Calculated properties

r2SCAN+rVV10 predicts that K2GeAs2 [Ibam] has an rms displacement u_rms of K along [100] at T = 298 K of 0.154 angstrom, a K rms displacement from equilibrium along b, ⟨u_b²⟩^(1/2), at 298 K of 0.155 angstrom, a r.m.s. amplitude of thermal vibration of K along the c-axis at T = 298 K of 0.182 angstrom, an rms displacement u_rms of Ge along [100] at T = 298 K of 0.118 angstrom, a Ge rms displacement from equilibrium along b, ⟨u_b²⟩^(1/2), at 298 K of 0.124 angstrom and a r.m.s. amplitude of thermal vibration of Ge along the c-axis at T = 298 K of 0.105 angstrom.